First-principles data

Task: estimate the GFN1-xTB (tight binding) result for Sn₃GeSi₈ in Cm.
Answer: cell volume (Z = 2) 584.8 Å³

Task: estimate the DFT (r2SCAN) result for pyrochlore Hg₂Nb₂O₇.
Answer: cell volume (88 atoms) 1152 Å³